First-principles data

GeB$_{2}$S$_{4}$ (space group #66) / r²SCAN shifted to the HSE06 gap / real part of the refractive index for E ∥ a at 589 nm 3.04 / refractive index n$_{b}$ at 589 nm 3.25 / index of refraction along c at a wavelength of 589 nm 3.22
MgCrBO$_{4}$ (space group #62) / r²SCAN+U / hull distance 0.0 meV per atom / crystal density 3.94 g/cc
WTa$_{5}$Nb (space group #8) / GGA-PBEsol / density of states N(E) averaged over approximately E$_{F}$ ± 0.4 eV 1.155 states/eV per atom / WNb$_{6}$–WTa$_{6}$ mixing energy (C2/m endmembers as reference) -2.896 meV per atom
Y3MgAgAu2Cd2 (space group Amm2) / r²SCAN / ρ × λ (worst axis) 23.7 ×10⁻¹⁶ Ω m²
Pb$_{2}$CdPtO$_{6}$ (space group #65) / r²SCAN / local magnetic moment on Pt 0.08 Bohr magnetons
Ba$_{2}$BiPbS$_{6}$ (space group #123) / BLYP / density of states N(E) averaged over approximately E$_{F}$ ± 0.2 eV 0.802 states/eV per atom
LaScCu2Si2 (space group P-3m1), (10-10) surface, outermost layer CuSi, subsurface LaSc / r²SCAN / mean of the two principal surface stresses (tension positive) 0.5 N/m
alpha-calcium fluoride, La$_{\mathrm{Ca}}$ defect / HSE06 (remark: shallow levels aren't counted) / maximum stable charge 1 e